Ca$_{2}$Au$_{7}$Al$_{3}$ in P2/m, no. 10 was studied in r²SCAN, where its spread of the superconducting gap over the Fermi surface in r2SCAN equals 56 %, its coherence length without defects equals 223 nm, its London penetration depth without defects in r2SCAN equals 48 nm, its product of λ and the phonons' mean square energy in r2SCAN equals 113 meV² and its logarithmic mean energy of the phonons that couple in r2SCAN equals 5.3 meV. TlSc$_{4}$Se$_{3}$ in P6$_{3}$/mmc, no. 194 was studied in r²SCAN, where its spread of the superconducting gap over the Fermi surface in r2SCAN equals 58 %, its coherence length without defects in r2SCAN equals 108 nm, its London penetration depth without defects in r2SCAN equals 89 nm, its product of λ and the phonons' mean square energy in r2SCAN equals 172 meV² and its logarithmic mean energy of the phonons that couple in r2SCAN equals 11.4 meV.